rhombohedral SrZnGa2S5 (space group #167) | DFT-r2SCAN | cell volume (hexagonal axes) 1228 Å³ | number of atoms in the cell 54
NaScW2O8 (space group P2) | DFT-r2SCAN | cell volume 142.8 Å³ | number of formula units Z 1
hexagonal TiNbMn4 (space group #186) | DFT (LDA) | cell volume (12 atoms) 145.6 Å³ | volume per atom 12.13 Å³
tetragonal LiFeSe2 (space group #141) | DFT-PBEsol | cell volume (16 atoms) 270.1 Å³
tetragonal Mn2InSbTe (space group #107) | DFT-r2SCAN | cell volume (Z = 2) 288.9 Å³
Sc4S (space group Cmce) | DFT-r2SCAN | cell volume 465.0 Å³ | number of formula units Z 4
orthorhombic PdAu14Sb (space group #38) | DFT-r2SCAN | cell volume 568.0 Å³ | number of atoms in the cell 32
indium antimonide | WC | cell volume (8 atoms) 274.2 Å³
tetragonal CuTiGe (space group #139) | DFT (LDA) | cell volume 165.3 Å³ | number of formula units Z 4
GeSbTe (space group P-3m1) | vdW-DF3-opt2 | cell volume (Z = 2) 173.9 Å³
tetragonal RuCo2Si3 (space group #123) | DFT (LDA) | cell volume 64.99 Å³ | number of atoms in the cell 6
trigonal HgBiSb (space group #156) | r2SCAN+rVV10 | cell volume (Z = 1) 91.07 Å³ | volume per atom 30.36 Å³
cubic silver tetracyanoborate (space group #215) | PET-OMAD-S (machine-learned potential) | cell volume (10 atoms) 184.3 Å³
orthorhombic LaSnSiSb (space group #47) | DFT-HSE06 | cell volume 100.7 Å³ | number of atoms in the cell 4
SnGeO4 (space group Cmmm) | DFT-r2SCAN | cell volume 128.0 Å³ | number of formula units Z 2 | volume per atom 10.67 Å³
hexagonal cadmium selenide | DFT-PBEsol | cell volume (4 atoms) 112.1 Å³
tetragonal lithium orthoniobate (space group #121) | PET-OMat-S (machine-learned potential) | cell volume (16 atoms) 189.3 Å³ | volume per atom 11.83 Å³
rhombohedral SnZnTe2 (space group #160) | MACE-MPA-0+D3(BJ) (machine-learned potential) | cell volume (hexagonal axes, 12 atoms) 379.1 Å³
CoPdNi2Si4 (space group Pm) | DFT-PBEsol | cell volume 99.07 Å³ | number of formula units Z 1 | volume per atom 12.38 Å³
Li3NbO3 (space group P3) | DFT-r2SCAN | cell volume (77 atoms) 702.2 Å³
MgZr3 (space group Pm-3m) | SCAN | cell volume (Z = 1) 89.06 Å³ | volume per atom 22.26 Å³
tetragonal CsO2 (space group I4/mmm) | MACE-MPA-0 (machine-learned potential) | cell volume (6 atoms) 146.4 Å³ | volume per atom 24.40 Å³
tetragonal Tb2Mg3Ru (space group #123) | DFT-r2SCAN | cell volume (Z = 1) 142.1 Å³ | volume per atom 23.69 Å³
hexagonal IrTa3O9 (space group #182) | r2SCANh | cell volume 299.0 Å³ | number of formula units Z 2
Ca6SeS5 (space group C2/m) | r2SCAN+D3(BJ)-ATM | cell volume 557.8 Å³ | number of formula units Z 2
monoclinic ZrSnTe4 (space group #12) | rVV10 | cell volume (Z = 2) 392.3 Å³
Zr4InC2Se (space group P-6m2) | DFT-PBEsol | cell volume (Z = 1) 135.7 Å³
orthorhombic NaNb6O15F (space group #38) | DFT-HSE06 | cell volume 587.0 Å³ | number of formula units Z 2 | volume per atom 12.76 Å³
rhombohedral YSc2In2N5 (space group #166) | MACE-MPA-0 (machine-learned potential) | cell volume (hexagonal axes) 381.7 Å³ | number of atoms in the cell 30
tetragonal Ba5As2OSe (space group #123) | MACE-MPA-0 (machine-learned potential) | cell volume (Z = 1) 317.8 Å³ | volume per atom 35.31 Å³
monoclinic CsRaVSe4 (space group #11) | r2SCAN+rVV10 | cell volume 469.4 Å³ | number of atoms in the cell 14
tetragonal TaNbCo6Al4 (space group #139) | DFT-r2SCAN | cell volume 290.9 Å³ | number of formula units Z 2